First-principles data

3R-moly disulfide, isolated sheet, 3-layer slab
functional: PET-MAD-S 1.6+D3(BJ) (machine-learned potential)
cleavage energy: 0.49 J/m2

BiSbI6 (P312), isolated sheet, 3-layer slab
functional: PBE+D3(BJ)
cleavage energy: 0.21 J/m2

1T-hafnium(IV) selenide (P-3m1), isolated sheet, 4-layer slab
functional: MACE-MPA-0+D3(BJ) (machine-learned potential)
cleavage energy: 0.49 J/m2

NbW3S8 (Cm), isolated sheet, 2-layer slab
functional: PBE+D3(BJ)
cleavage energy: 0.63 J/m2